Simulation summary

Within r2SCAN, the (001) surface of ThMgPb (I4/mmm) (remark: on (001), next to Th) is found to have a barrier to splitting adsorbed NH3 in r2SCAN of 1.03 eV, a barrier to splitting gaseous NH3 in r2SCAN of 0.09 eV and a transition-state energy for splitting NH3 in r2SCAN of 0.089 eV.
Within r2SCAN, the CaSn(010) surface (#63) (remark: on (010), N next to Ca, H to Ca and Sn) is found to have a barrier to splitting adsorbed NH3 in r2SCAN of 1.33 eV, a barrier to splitting gaseous NH3 in r2SCAN of 0.55 eV and a transition-state energy for splitting NH3 in r2SCAN of 0.547 eV.
Within r2SCAN, the Ti5CN4(10-110) surface (#166) (remark: on (1 0 −1 10), N next to Ti, H to N and Ti) is found to have a barrier to splitting adsorbed NH3 in r2SCAN of 0.96 eV, a barrier to splitting gaseous NH3 in r2SCAN of 0.26 eV and a transition-state energy for splitting NH3 in r2SCAN of 0.265 eV.